Simulation summary

Calculations on Ba3Sr2Si2N6 (space group C2/c) with r²SCAN shifted to the HSE06 gap yield a refractive index at 589 nm (perpendicular to the ab plane) of 2.38, a refractive index at 589 nm (along a) of 2.45 and a refractive index at 589 nm (along b) of 2.45.
With r2SCAN, we obtain for Ni8O7 (space group P-3m1) a bulk modulus of 202 GPa.
Calculations on NiV6P (space group P3) with r2SCAN yield a volume of 12.3 Å³/atom.
With PET-OMAD-S (machine-learned potential), we obtain for ordered Mg0.5Zn0.5O (space group P3m1) (+3% uniaxial strain along [11-20]) a volume of 11.9 Å³/atom.
With r2SCAN, we obtain for PdZrMg (space group P-62m) an elastic constant (C11) of 139 GPa, an elastic constant (C12) of 90.1 GPa, an elastic constant (C13) of 102 GPa, an elastic constant (C33) of 114 GPa and an elastic constant (C44) of 44.1 GPa.
Calculations on Au5Sn7 (space group C2/m) with r2SCAN yield an interband ε2 (3 eV) of 8.3 and an interband ε2 (5 eV) of 3.1.
With r²SCAN+U, we obtain for Ag2NiF4 (space group Pbam) an isochoric specific heat at 298 K of 0.447 J/(g K).
With PET-MAD-S 1.6 (machine-learned potential), we obtain for zinc-blende MgSe (space group F-43m) (+2.25% biaxial strain in the (111) plane) a lowest optical phonon at the zone centre (negative if imaginary) of 261.0 cm⁻¹, a mean lattice thermal conductivity at 300 K of 25.61 W/(m K), a lattice thermal conductivity across the c axis at 300 K of 25.49 W/(m K), a lattice thermal conductivity along the c axis at 300 K of 25.83 W/(m K) and a mean lattice thermal conductivity at 300 K with a single isotope of each element of 28.65 W/(m K).
Calculations on the cubic RuTe2(100)/tetragonal MgH2(100) interface with r²SCAN+rVV10 yield a work of separation of 1.10 J/m², a shortest distance across of 1.64 Å and an interface dipole of 0.475 eV.
Calculations on CaCu2GaAl (space group Imm2) with r2SCAN yield a field gradient Vzz (Ca) of 1.39 ×10²¹ V/m², a field gradient's asymmetry (Ca) of 0.08, a quadrupole coupling size (Ca) of 1.38 MHz, a highest NQR line (Ca) of 0.295 MHz, a field gradient Vzz (Ga) of 3.93 ×10²¹ V/m² and a field gradient's asymmetry (Ga) of 0.35.
With r2SCAN, we obtain for OsSr2KO5 (space group Immm) a mean Bader charge (K) of 0.84 e, a mean Bader charge (Sr) of 1.57 e, a mean Bader charge (Os) of 2.30 e and a mean Bader charge (O) of -1.26 e.
Calculations on AlGaBP3 (space group P3m1) (-0.75% biaxial strain in the (0001) plane) with rSCAN yield a calculated band gap of 1.15 eV.